First-principles data

TiSe5 (space group Cmcm)
functional: r2SCAN+D4
magnetic moment per formula unit: 0.00 μB

CeCrF6 (space group P312, #149)
functional: r2SCAN+U
remark: the magnetic order is undecided
magnetic moment per formula unit: 4.0 μB

U2CoPtPb (space group Pmc2_1, #26)
functional: r²SCAN
remark: doubtful; another spin order may be lower
magnetic moment per formula unit: 3.97 μB

Pb2AcIClF5 (space group C2, #5)
functional: r2SCAN+rVV10
magnetic moment per formula unit: 0.00 μB

Hg2Tl3 (space group I-43d, #220)
functional: r²SCAN
magnetic moment per formula unit: 0.00 μB

Er4Pt7Al6 (space group Im-3m, #229)
functional: PBE
remark: 4f moments left out
magnetic moment per formula unit: 0.00 μB

ScMg2Zr4 (space group Cmmm, #65)
functional: r²SCAN
magnetic moment per formula unit: 1.37 μB

CaV4O6 (space group C2/c, #15)
functional: r2SCAN+U
magnetic moment per formula unit: 0.00 μB